First-principles data

According to PET-OMAD-S (machine-learned potential), tetragonal WHf8 (space group I4/mmm, #139) has a volume of the unit cell (18 atoms) of 374.3 Å³. According to PBEsol, HgCdSe2 (space group P3m1) has a volume of the unit cell of 114.4 Å³, a number of formula units Z of 1 and a volume per atom of 28.61 Å³.